Computed values

Q: What does derived from r2SCAN and from the RPA on formation and cohesion (on r2SCAN's orbitals) give for ZnHf2 [No. 139]?
A: The absolute deviation of the functional's formation energy E_f from the RPA value is 0.052 eV per atom.